Computed values

Ba2Lu2O5 in P4/mmm, #123 was studied in GGA-PBEsol, where its frequency of the lowest Γ-point optical mode (negative values denote imaginary frequencies) equals -34.19 cm⁻¹, its direction-averaged optical dielectric constant equals 4.445, its n_avg (long-wavelength limit, mean over directions) equals 2.108 and its optical birefringence (extraordinary minus ordinary) equals 0.033. Within MACE-MPA-0 (machine-learned potential), W2SO5 in P4mm, #99 ((110)-plane biaxial strain: +0.5%) (remark: doubtful: it relaxed to a cell whose proportions differ from the given one's by over 8%) is found to have a frequency of the lowest Γ-point optical mode (negative values denote imaginary frequencies) of -57.72 cm⁻¹.